Simulation summary

1. tetragonal Sc2ZrN3 (I4/mmm), (110) surface plane: r2SCAN surface energy 1.50 J/m2
2. orthorhombic LaFeSi2 (Cmcm): r2SCAN (remark: metallic, and in good metals electrons carry most of the heat) bulk over shear modulus 1.40, longitudinal sound speed 5.79 km/s, transverse sound speed 3.50 km/s, mean sound speed 3.87 km/s, Debye temperature 435 K, minimum lattice thermal conductivity 1.0 W/(m K)
3. orthorhombic LiSi2N3 (Cmc2_1), point defect Fe_Li, under the most favorable growth conditions for the defect: r2SCAN with HSE06 band edges formation energy with Fermi level at valence band top (charge -3) 18.68 eV
4. orthorhombic Ba5Mg2 (Ibam), (110) surface plane, Ba termination above Mg: r2SCAN outer atoms move out from slab middle (Ba) 0.02 Å
5. monoclinic Ag2PbSbCl8 (P2/m): r2SCAN+rVV10 formation energy -0.94 eV/atom
6. Y3Cu2Al9 (Immm): r2SCAN mean Bader charge (Y) 1.50 e, mean Bader charge (Cu) -1.64 e, mean Bader charge (Al) -0.14 e
7. triclinic AgNi2TeO6 (P1), temperature: 600 K: r2SCAN+U lattice thermal conductivity (a) 3.1 W/(m K), lattice thermal conductivity (b) 2.7 W/(m K), lattice thermal conductivity (c) 2.8 W/(m K)
8. monoclinic MnIrTe4 (P2/m): r2SCAN+rVV10 resistivity times mean free path along worst axis 54.2 ×10⁻¹⁶ Ω m²
9. tetragonal MgAs4 (P4_12_12), point defect C_As, 8b position, fractional coordinates 0.07, 0.68, 0.8, optimal growth conditions for forming the defect: r2SCAN with HSE06 band edges formation energy with Fermi level at valence band top (charge +1) 2.65 eV, formation energy with Fermi level at valence band top (charge 0) 3.01 eV, formation energy with Fermi level at valence band top (charge -1) 3.47 eV
10. NaInPo2 (I4/mcm): r2SCAN shifted to the HSE06 gap+SOC computed onset above band gap 0.46 eV, onset of direct absorption at 10 per μm 1.49 eV, direct absorption at 589 nm 31 per μm, efficiency of an ideal solar cell 0.5 μm thick by direct absorption 8.0 %
11. MgHf2Ni2, (100) film, about 7 Å thick (on the ordered crystal's own axes): HSE06 density of states within about 0.2 eV of the Fermi level 0.495 states/eV per atom
12. chalcopyrite MgSnSb2: LDA computed band gap 0.26 eV